Cs3Ag2PdBr9 (space group P-3m1) by r2SCAN+rVV10 -> unscreened free-carrier plasma energy ħω_p 1.62 eV, lowest volume plasmon energy Ep 2.25 eV, energy width of the transparent range above the plasmon 0.00 eV, localized surface plasmon resonance quality factor −ε1/ε2 at 633 nm 0.47, solar absorptance at zero transmittance 65 %, daylight transmission at 10 nm thickness 81 %
Rb₂CuTaTe₄ (space group Fddd, no. 70) by r2SCAN+rVV10 -> average net Bader charge per Rb atom 0.81 e, average net Bader charge per Cu atom 0.14 e, average net Bader charge per Ta atom 1.42 e, average net Bader charge per Te atom -0.79 e
LaVN3 (space group P1) by r2SCAN shifted to the HSE06 gap -> calculated absorption onset energy minus bandgap 0.20 eV, E_onset (direct absorption, α = 10/μm) 2.37 eV, 589 nm absorption coefficient due to k-conserving transitions 0.00 per μm, ideal solar cell efficiency for a 0.5 μm thick absorber with direct absorption only 15.7 %
Mg4S2SeTe (space group Cm) by r2SCAN -> volume per atom 26.1 Å3/atom
ordered Ta₀.₄Nb₀.₆ (space group C2/m, no. 12) by r2SCAN -> volume-specific absorption cross-section σ_abs/V of a small sphere in H₂O (400–700 nm) 15 μm²/μm³, volume-specific absorption cross-section σ_abs/V of a small sphere in H₂O (700–1350 nm) 4.2 μm²/μm³
C₂₈H₃₀N₄NiO₈ (space group P1̄, no. 2) by r2SCAN+rVV10 shifted to the HSE06 gap -> refractive index in the long-wavelength limit 1.71, high-frequency dielectric constant ε∞ 2.93, refractive index at 589 nm 1.75, Δn(λ → ∞) 0.192, optical birefringence at 589 nm 0.214, Abbe number (νd) 28
Ca₃MgI₈ (space group R3̄m, no. 166) by r2SCAN+rVV10 -> energy of exfoliation 10.4 meV Å⁻², energy cost per atom of exfoliating a layer 58 meV per atom, exfoliation energy relative to a lower-energy bulk stacking 10.6 meV Å⁻², monolayer ionization energy 6.94 eV
K₃PrTb₂O₆ (space group C2/m, no. 12) by r2SCAN shifted to the HSE06 gap -> refractive index in the long-wavelength limit 1.82, high-frequency dielectric constant ε∞ 3.32, refractive index at 589 nm 1.85, Δn(λ → ∞) 0.084, optical birefringence at 589 nm 0.091, Abbe number (νd) 39
TaPt₄Be₃ (space group P4/mmm, no. 123) by r2SCAN -> Ta 5d electron count per atom (filled states) 4.0, centroid of the occupied Ta 5d PDOS (EF = 0) -3.00 eV, Pt 5d electron count per atom (filled states) 8.8, centroid of the occupied Pt 5d PDOS (EF = 0) -4.65 eV
ZrPd₂Pt₅ (space group I4/mmm, no. 139) by r2SCAN -> temperature coefficient of resistivity at room temperature 0.35 % per K, volume resistivity at 77 K 4.9 uOhm cm, ρ_wire (8 nm, 300 K, best of three axes) 38 uOhm cm, current-weighted electron mean free path at room temperature 6.6 nm, Drude relaxation time at room temperature 12 fs, carrier thermal conductivity at room temperature according to the Wiedemann–Franz law 28 W/(m·K)
Ba₂ThS₆ (space group P4₂/nmc, no. 137) by r2SCAN+rVV10 -> Pugh ratio (K/G) 4.33, longitudinal speed of sound 3.78 km s⁻¹, transverse sound velocity 1.59 km s⁻¹, average elastic wave velocity vm 1.80 km s⁻¹, Debye characteristic temperature 179 K, minimal lattice thermal conductivity (k_min) 0.43 W/(m·K)
CoAl3 (space group Pnma), (011) surface, no spin by r2SCAN -> specific surface energy 1.61 J m-2
DyCuAl (space group P-62m) by r2SCAN -> temperature coefficient of resistivity at room temperature 0.36 % per K, volume resistivity at 77 K 6.4 uOhm cm, ρ_wire (8 nm, 300 K, best of three axes) 36 uOhm cm, current-weighted electron mean free path at room temperature 4.7 nm, Drude relaxation time at room temperature 9.1 fs, carrier thermal conductivity at room temperature according to the Wiedemann–Franz law 20 W/(m·K)
monoclinic Gd₂W₃O₁₂ by r2SCAN -> depth of the other spin channel's band edge below the valence band maximum 0.01 eV, opposite-spin conduction band edge above the CBM 0.10 eV
Ir on α-Ga2O3(11-20) by r2SCAN with HSE06 band edges (remark: this method failed its lab check) -> n-type Schottky barrier 1.46 eV, p-type Schottky barrier 3.17 eV [expt.: Ir on Ga2O3 (β): Schottky barrier for electrons 1.29 eV (n-type, e-beam evaporated contact, ideality factor 1.45, I-V)]
Ag₂Bi₂O₂SSe (space group P4mm, no. 99) by SevenNet-0+D3(BJ) (machine-learned potential) -> softest optical mode frequency at q = 0 (negative if unstable) 35.95 cm-1
Ba₂Ga₇Ge (space group P4̄m2, no. 115) by r2SCAN -> formation enthalpy -0.48 eV per atom
TlLa(SO₄)₂ (space group R3̄m, no. 166) by r2SCAN -> energy separation between the two highest valence bands 0.01 eV
La2IrS (space group R-3m) by r2SCAN+rVV10 -> D(EF) 0.59 per eV per atom
C₇H₆Cl₂N₄ (space group P2₁/c, no. 14), H vacancy defect, 4e site (0.23, 0.15, 0.2), in equilibrium with the decomposition products of the host by r2SCAN+rVV10 with HSE06 band edges (remark: further charges may be stable) -> charge-state 0 formation energy (EF at the VB maximum) 0.65 eV
UIrGe (space group Pnma) by r2SCAN -> maximum local magnetic moment 1.94 Bohr magnetons, volume magnetization μ0M 0.00 T, Fermi-level spin polarization magnitude 0.00 %, min(E_non-FM) − EFM -48 meV per magnetic atom [expt.: ordered moment 0.36 μB (TiNiSi type, single crystal, for U, neutron diffraction)]
ZnGa₂GeN₄ (space group P4̄2m, no. 111), temperature: 300, grain: 20, mass of: Ga, mass: 27.0 by Boltzmann equation in r2SCAN, with Ga's mass set to 27 -> coherence fraction κC/(κP + κC) at room temperature from r2SCAN BTE calculations with one element's mass modified 0.24 %, four-phonon contribution to the total scattering rate of heat-carrying phonons at room temperature with one element's mass modified (BTE, r2SCAN) 3.1 %, mean free path above which phonons carry half of the heat at room temperature (Boltzmann transport equation, r²SCAN, altered mass for one element) 308.1 nm, BTE-calculated LTC along the a axis at room temperature using r2SCAN with one element assigned a different mass 82.75 W/(m·K), κL along b at room temperature (r2SCAN, phonon BTE, modified mass for one element) 82.75 W/(m·K), κL along c at room temperature (r2SCAN BTE, mass of one atomic species changed) 72.83 W/(m·K)
Ni8PdPt3Ir4O32 (space group Pmmm) by r2SCAN -> incompressibility 183 GPa
Cd(101̄0) deposited on YInO₃(112̄0) by r2SCAN+rVV10 -> shortest distance across the interface 2.24 Å, interfacial dipole shift 0.390 eV